Simulation summary

HSE06+D3 gives lanthanum titanium oxynitride (LaTiO₂N) (I2₁2₁2₁, #24) a total magnetic moment of 0.00 μB per formula unit.
r²SCAN+rVV10 predicts that BiCrO3 (R3c) has a total spin moment of 0.00 μB/formula unit.
LDA gives Ni₂AuCu (I4̄m2, #119) a total magnetic moment of 0.55 μB per formula unit.
PBE0 gives BeAl2O4 (R3m) a total magnetic moment of 0.00 μB per formula unit.